Compound; Space group; Functional; Result
monoclinic ZrS2; P2_1/c, no. 14; PET-OMAD-S (machine-learned potential); volume of the conventional unit cell (12 atoms) 237.7 Å³
cubic Tl3SO4F; P-43m, no. 215; HSE; "cell volume (Z = 1) 180.2 Å³; volume per atom 20.02 Å³"
tetragonal Pt9AuSn2; P4/mmm, no. 123; HSE; "volume of the unit cell (12 atoms) 192.1 Å³; volume per atom 16.01 Å³"
hexagonal TaC; P6_3/mmc, no. 194; optB86b-vdW; conventional cell volume (4 atoms) 52.33 Å³
trigonal Hf2TaSnS8; P3m1, no. 156; r²SCAN+rVV10; "unit cell volume 261.3 Å³; number of atoms in the cell 12"
orthorhombic BNH5Br; Cmc2_1, no. 36; r²SCAN+rVV10; "conventional cell volume 338.4 Å³; number of formula units Z 4; volume per atom 10.57 Å³"
monoclinic Ba2BiSb3Se8; Cm, no. 8; rev-vdW-DF2; cell volume V (Z = 2) 858.8 Å³
orthorhombic MgZn2BeO4; Pmn2_1, no. 31; r²SCAN; "unit cell volume 165.6 Å³; number of formula units Z 2; volume per atom 10.35 Å³"
ScHf3N4; Cmmm; HSE; "volume of the unit cell 183.4 Å³; number of formula units Z 2"
Mn2AlIrO6; R3; r²SCAN+U; conventional cell volume (hexagonal axes, 30 atoms) 310.8 Å³
rhombohedral NbNi2Be3; R3m, no. 160; r²SCAN; "cell volume (hexagonal axes) 185.2 Å³; number of atoms in the cell 18"
Ni3Zn2Sn2; C2/m; LDA; "unit cell volume 214.0 Å³; number of atoms in the cell 14; volume per atom 15.29 Å³"